Simulation summary

formula & symmetry & functional & result \\
\hline
TlIn$_3$(BO$_3$)$_4$ & #167 & r2SCAN+rVV10 & cell volume V (hexagonal axes) 1278 Å³; number of atoms in the cell 120 \\
ZnMn$_3$F$_8$ & #21 & r2SCAN+U+rVV10 & cell volume V (Z = 2) 338.6 Å³ \\
CrFe$_4$Co & #216 & r2SCAN+rVV10 & cell volume V 296.7 Å³; number of atoms in the cell 24 \\
CsK$_2$InF$_4$ & #8 & PBEsol & cell volume V 355.9 Å³; number of atoms in the cell 16 \\
Pd$_2$SiGe & #4 & PET-OMat-S (machine-learned potential) & cell volume V 126.1 Å³; number of atoms in the cell 8; volume per atom 15.77 Å³ \\
La$_4$Al$_3$In & #12 & r2SCAN+SOC & cell volume V 439.1 Å³; number of formula units Z 2; volume per atom 27.44 Å³ \\
La3Ni13B2 & P6/mmm & r²SCAN & cell volume V (18 atoms) 238.7 Å³ \\
Ca7Ni8Zn6Ge8 & Fm-3m & r²SCAN & cell volume V 2057 Å³; number of formula units Z 4; volume per atom 17.73 Å³ \\
CoNiSi4 & C2/m & PBE & cell volume V 311.6 Å³; number of formula units Z 4 \\
GaAlN$_2$ & #10 & AM05 & cell volume V (12 atoms) 106.0 Å³ \\
La4SeSO12 & C2 & PBEsol & cell volume V (Z = 2) 497.2 Å³; volume per atom 13.81 Å³ \\
BaIn4Ge2Si & P4/mmm & PBEsol & cell volume V 205.8 Å³; number of formula units Z 1 \\